DFT results

With r2SCAN, we obtain for Cd5HgSe4Te2 in P3m1 (+4.5% uniaxial strain along [11-20]) a frequency of the lowest Γ-point optical mode (negative values denote imaginary frequencies) of 16.25 1/cm.

With r²SCAN+rVV10, we obtain for amorphous Si29.4Al3.1Sr2.1O65.5 (remark: a learned potential made the glass; this method failed its lab check; its conductivities tend to be low) an Allen–Feldman thermal conductivity κAF at T = 600 K of 1.09 W/mK.

With r2SCAN, we obtain for SnHf4O9 in C2 a theoretical electronic band gap of 3.9 eV.

Calculations on Pr2Zn6Ge3 in P-62m with r2SCAN yield a zz component of the Ge electric-field-gradient tensor in its principal axis system of 3.46 ×10²¹ V/m², a germanium electric field gradient (EFG) asymmetry parameter of 0.28, a magnitude of the Ge quadrupole coupling constant of 16.4 MHz and a max. NQR freq. (Ge) of 2.71 MHz.

With r2SCAN, we obtain for CrNi14Ga in P4/mmm a Cr local moment of -2.63 Bohr magnetons.

With r2SCAN, we obtain for KSeO3F in P-3m1 a DOS effective mass md* of the conduction band of 0.79 mₑ, a Nc at room temperature of 1.7e+19 cm⁻³, an energy distance from the lowest conduction band to the next of 0.74 eV, a hole mass of 5.1 mₑ, a DOS effective mass m*_DOS (holes) of 8.0 mₑ and an effective density of states at the valence band edge at room temperature of 5.6e+20 cm⁻³.

Calculations on BaAsH in P21/m with r²SCAN+rVV10 yield a theoretical electronic band gap of 0.8 eV.

With PBEsol, we obtain for MnCo2In3 in P4/mmm a magnetic moment per atom of 0.4 μB per atom.